Computed values

| compound | space group | theory | result |
|---|---|---|---|
| In7Pb2 | P-31m | HSE | cell volume V (9 atoms) 250.2 Å³ |
| K4Ac3PuO8 | R-3m | r²SCAN | cell volume V (hexagonal axes, Z = 3) 933.6 Å³ |
| monoclinic NdSBr | P21/c | r²SCAN | cell volume V (Z = 4) 344.3 Å³ |
| tetragonal MgSc3Au2 | P4/mmm | r²SCAN | cell volume V (Z = 1) 123.5 Å³ |